Task: estimate the r²SCAN+U result for NaTiSi2O6 in P-1.
Answer: √⟨u²⟩ per Cartesian component for Na at 298 K 0.116 Å, √⟨u²⟩ per Cartesian component for Ti at 298 K 0.064 Å, √⟨u²⟩ per Cartesian component for Si at 298 K 0.063 Å and √⟨u²⟩ per Cartesian component for O at 298 K 0.083 Å

Q: What does PBEsol+DMFT give for Fe12ZnInGe2 in I4/mmm?
A: The largest paramagnetic-state d-shell local moment at long times is 2.008 μ_B and the largest unscreened (instantaneous) d-shell local moment is 2.428 μ_B.

Q: What does r²SCAN+rVV10 give for KGa2PaBr8 in P2/m?
A: The main component V_zz of the EFG tensor at K is 1.21 ×10²¹ V/m², the K quadrupolar asymmetry parameter η_Q is 0.83, the absolute value of eQV_zz/h at the potassium nucleus is 1.76 MHz, the position of the highest-frequency peak in the potassium NQR spectrum is 0.977 MHz, the main component V_zz of the EFG tensor at Ga is 5.98 ×10²¹ V/m² and the Ga quadrupolar asymmetry parameter η_Q is 0.63.

Q: What does r²SCAN give for YbFeNiGe2 in I-4m2?
A: The ΔH_f is -0.48 eV/atom.